1. KCu₃Ni₃Sc(P₂O₇)₄ (P1): r2SCAN+U magnetic moment 0.00 μB/formula unit
2. 1T-TiSe₂ (P3̄m1): rev-vdW-DF2 magnetic moment 0.00 μB/formula unit
3. Pb₂OF₄ (C2/c): r²SCAN magnetic moment 0.00 μB/formula unit
4. sarcopside Fe₃P₂O₈ (P2₁/c): r²SCAN magnetic moment 0.00 μB/formula unit
5. AlAs₇ (P2₁2₁2₁): r2SCAN+rVV10 magnetic moment 0.00 μB/formula unit
6. CoNiAl₂ (P4/mmm): GGA-PBEsol magnetic moment 0.44 μB/formula unit
7. Cs₂PdBr₄ (P4₂/mnm): r2SCAN+rVV10 magnetic moment 0.00 μB/formula unit
8. Ti₄Co₃Cu (Pmmm): optB88-vdW magnetic moment 1.47 μB/formula unit
9. gamma′-Fe₄N (Pm3̄m): revTPSS magnetic moment 10.09 μB/formula unit
10. LaRh₃Al₂ (P6/mmm): r²SCAN magnetic moment 0.00 μB/formula unit
11. TiTaBi2 (P21/m): r2SCAN+rVV10 magnetic moment 0.00 μB/formula unit
12. cubic perovskite SrFeO3 (Pm-3m): PBE+U magnetic moment 4.04 μB/formula unit